First-principles data

Formula & Method & Remark & Result \\
\hline
glassy SiZrON (31.6 at.% Si, 3.9 at.% Zr, 51.6 at.% O and 12.9 at.% N) & r2SCAN+rVV10 & a learned potential made the glass & harmonic vibrational heat capacity per unit mass at 500 K 0.876 J/(g K); harmonic vibrational heat capacity per unit mass at 600 K 0.933 J/(g K) \\
glassy tin germanium tungsten oxide (Ge/(Sn+Ge+W) = 0.29, W/(Sn+Ge+W) = 0.2) & r2SCAN+rVV10 & a learned potential made the glass & harmonic vibrational heat capacity per unit mass at 500 K 0.454 J/(g K); harmonic vibrational heat capacity per unit mass at 600 K 0.471 J/(g K) \\
melt-quenched amorphous Ni-Co-Zr (27 at.% Co and 19 at.% Zr, balance Ni) & r2SCAN & a learned potential made the glass & harmonic vibrational heat capacity per unit mass at 100 K 0.229 J/(g K); harmonic vibrational heat capacity per unit mass at 150 K 0.297 J/(g K); harmonic vibrational heat capacity per unit mass at 200 K 0.330 J/(g K); harmonic vibrational heat capacity per unit mass at 250 K 0.348 J/(g K); harmonic vibrational heat capacity per unit mass at 300 K 0.358 J/(g K); harmonic vibrational heat capacity per unit mass at 400 K 0.369 J/(g K) \\
melt-quenched amorphous Fe-B-Co (25 at.% B and 5 at.% Co, balance Fe) & r2SCAN & a learned potential made the glass & harmonic vibrational heat capacity per unit mass at 100 K 0.231 J/(g K); harmonic vibrational heat capacity per unit mass at 150 K 0.334 J/(g K); harmonic vibrational heat capacity per unit mass at 200 K 0.399 J/(g K); harmonic vibrational heat capacity per unit mass at 250 K 0.441 J/(g K); harmonic vibrational heat capacity per unit mass at 300 K 0.469 J/(g K); harmonic vibrational heat capacity per unit mass at 400 K 0.503 J/(g K) \\
amorphous Ge5Te64Se31 & r2SCAN+rVV10 & a learned potential made the glass & harmonic vibrational heat capacity per unit mass at 500 K 0.225 J/(g K); harmonic vibrational heat capacity per unit mass at 600 K 0.226 J/(g K) \\
glassy indium silicon oxide (In$_{0.85}$Si$_{0.15}$O$_{1.575}$) & r2SCAN+rVV10 & a learned potential made the glass & harmonic vibrational heat capacity per unit mass at 500 K 0.450 J/(g K); harmonic vibrational heat capacity per unit mass at 600 K 0.465 J/(g K) \\
glassy aluminum hafnium zirconium lanthanum oxide (Hf/(Al+Hf+Zr+La) = 0.1, Zr/(Al+Hf+Zr+La) = 0.1, La/(Al+Hf+Zr+La) = 0.05) & r2SCAN+rVV10 & a learned potential made the glass & harmonic vibrational heat capacity per unit mass at 500 K 0.690 J/(g K); harmonic vibrational heat capacity per unit mass at 600 K 0.722 J/(g K) \\
glassy gallium zinc oxide (Zn/(Ga+Zn) = 0.38) & r2SCAN+rVV10 & a learned potential made the glass & harmonic vibrational heat capacity per unit mass at 500 K 0.578 J/(g K); harmonic vibrational heat capacity per unit mass at 600 K 0.597 J/(g K) \\
amorphous Al76Hf12Si12 oxide & r2SCAN+rVV10 & a learned potential made the glass & harmonic vibrational heat capacity per unit mass at 500 K 0.765 J/(g K); harmonic vibrational heat capacity per unit mass at 600 K 0.806 J/(g K) \\
glassy indium tin silicon oxide (Sn/(In+Sn+Si) = 0.24, Si/(In+Sn+Si) = 0.16) & r2SCAN+rVV10 & a learned potential made the glass & harmonic vibrational heat capacity per unit mass at 100 K 0.169 J/(g K); harmonic vibrational heat capacity per unit mass at 150 K 0.247 J/(g K); harmonic vibrational heat capacity per unit mass at 200 K 0.308 J/(g K); harmonic vibrational heat capacity per unit mass at 250 K 0.355 J/(g K); harmonic vibrational heat capacity per unit mass at 300 K 0.389 J/(g K); harmonic vibrational heat capacity per unit mass at 400 K 0.434 J/(g K) \\
glassy silicon boron oxide (B/(Si+B) = 0.34) & r2SCAN+rVV10 & a learned potential made the glass & harmonic vibrational heat capacity per unit mass at 100 K 0.286 J/(g K); harmonic vibrational heat capacity per unit mass at 150 K 0.435 J/(g K); harmonic vibrational heat capacity per unit mass at 200 K 0.564 J/(g K); harmonic vibrational heat capacity per unit mass at 250 K 0.675 J/(g K); harmonic vibrational heat capacity per unit mass at 300 K 0.771 J/(g K); harmonic vibrational heat capacity per unit mass at 400 K 0.924 J/(g K) \\
glassy Te-Se-Si-Ge (22 at.% Se, 9 at.% Si and 7 at.% Ge, balance Te) & r2SCAN+rVV10 & a learned potential made the glass & harmonic vibrational heat capacity per unit mass at 500 K 0.235 J/(g K); harmonic vibrational heat capacity per unit mass at 600 K 0.237 J/(g K) \\
melt-quenched amorphous Co-Ge-Zr-B (13 at.% Ge, 9 at.% Zr and 5 at.% B, balance Co) & r2SCAN & a learned potential made the glass & harmonic vibrational heat capacity per unit mass at 100 K 0.227 J/(g K); harmonic vibrational heat capacity per unit mass at 150 K 0.300 J/(g K); harmonic vibrational heat capacity per unit mass at 200 K 0.338 J/(g K); harmonic vibrational heat capacity per unit mass at 250 K 0.359 J/(g K); harmonic vibrational heat capacity per unit mass at 300 K 0.372 J/(g K); harmonic vibrational heat capacity per unit mass at 400 K 0.387 J/(g K) \\
amorphous Co90B10 & r2SCAN & a learned potential made the glass; some cells are partly ordered & harmonic vibrational heat capacity per unit mass at 100 K 0.231 J/(g K); harmonic vibrational heat capacity per unit mass at 150 K 0.319 J/(g K); harmonic vibrational heat capacity per unit mass at 200 K 0.367 J/(g K); harmonic vibrational heat capacity per unit mass at 250 K 0.395 J/(g K); harmonic vibrational heat capacity per unit mass at 300 K 0.412 J/(g K); harmonic vibrational heat capacity per unit mass at 400 K 0.432 J/(g K) \\
glassy Te-Sb-Se (22 at.% Sb and 19 at.% Se, balance Te) & r2SCAN+rVV10 & a learned potential made the glass & harmonic vibrational heat capacity per unit mass at 500 K 0.211 J/(g K); harmonic vibrational heat capacity per unit mass at 600 K 0.212 J/(g K) \\
glassy hafnium silicon yttrium oxide (Hf$_{0.82}$Si$_{0.13}$Y$_{0.05}$O$_{1.975}$) & r2SCAN+rVV10 & a learned potential made the glass & harmonic vibrational heat capacity per unit mass at 500 K 0.351 J/(g K); harmonic vibrational heat capacity per unit mass at 600 K 0.364 J/(g K) \\
melt-quenched amorphous W-Ti (22 at.% Ti, balance W) & r2SCAN & a learned potential made the glass; some cells are partly ordered & harmonic vibrational heat capacity per unit mass at 500 K 0.159 J/(g K); harmonic vibrational heat capacity per unit mass at 600 K 0.160 J/(g K) \\
glassy HfLaSiON (18.6 at.% Hf, 14.5 at.% La, 4.1 at.% Si, 54.7 at.% O and 8.2 at.% N) & r2SCAN+rVV10 & a learned potential made the glass & harmonic vibrational heat capacity per unit mass at 500 K 0.348 J/(g K); harmonic vibrational heat capacity per unit mass at 600 K 0.359 J/(g K) \\
glassy Se-As-Sb-Ge (24 at.% As, 21 at.% Sb and 9 at.% Ge, balance Se) & r2SCAN+rVV10 & a learned potential made the glass & harmonic vibrational heat capacity per unit mass at 100 K 0.207 J/(g K); harmonic vibrational heat capacity per unit mass at 150 K 0.244 J/(g K); harmonic vibrational heat capacity per unit mass at 200 K 0.261 J/(g K); harmonic vibrational heat capacity per unit mass at 250 K 0.270 J/(g K); harmonic vibrational heat capacity per unit mass at 300 K 0.276 J/(g K); harmonic vibrational heat capacity per unit mass at 400 K 0.281 J/(g K) \\
glassy Se-Te-As (45 at.% Te and 5 at.% As, balance Se) & r2SCAN+rVV10 & a learned potential made the glass & harmonic vibrational heat capacity per unit mass at 500 K 0.245 J/(g K); harmonic vibrational heat capacity per unit mass at 600 K 0.246 J/(g K) \\
amorphous Si67C33 at 2.599 g/cm³ & r2SCAN+rVV10 & a learned potential made the glass & harmonic vibrational heat capacity per unit mass at 500 K 0.935 J/(g K); harmonic vibrational heat capacity per unit mass at 600 K 0.978 J/(g K) \\
glassy silicon lanthanum magnesium potassium oxide (La/(Si+La+Mg+K) = 0.3, Mg/(Si+La+Mg+K) = 0.08, K/(Si+La+Mg+K) = 0.06) & r2SCAN+rVV10 & a learned potential made the glass & harmonic vibrational heat capacity per unit mass at 100 K 0.222 J/(g K); harmonic vibrational heat capacity per unit mass at 150 K 0.323 J/(g K); harmonic vibrational heat capacity per unit mass at 200 K 0.401 J/(g K); harmonic vibrational heat capacity per unit mass at 250 K 0.463 J/(g K); harmonic vibrational heat capacity per unit mass at 300 K 0.513 J/(g K); harmonic vibrational heat capacity per unit mass at 400 K 0.585 J/(g K) \\
glassy aluminum hafnium tungsten oxide (Hf/(Al+Hf+W) = 0.36, W/(Al+Hf+W) = 0.17) & r2SCAN+rVV10 & a learned potential made the glass & harmonic vibrational heat capacity per unit mass at 100 K 0.141 J/(g K); harmonic vibrational heat capacity per unit mass at 150 K 0.218 J/(g K); harmonic vibrational heat capacity per unit mass at 200 K 0.281 J/(g K); harmonic vibrational heat capacity per unit mass at 250 K 0.331 J/(g K); harmonic vibrational heat capacity per unit mass at 300 K 0.369 J/(g K); harmonic vibrational heat capacity per unit mass at 400 K 0.422 J/(g K) \\
glassy Se-As-Ge (23 at.% As and 11 at.% Ge, balance Se) & r2SCAN+rVV10 & a learned potential made the glass & harmonic vibrational heat capacity per unit mass at 500 K 0.316 J/(g K); harmonic vibrational heat capacity per unit mass at 600 K 0.318 J/(g K) \\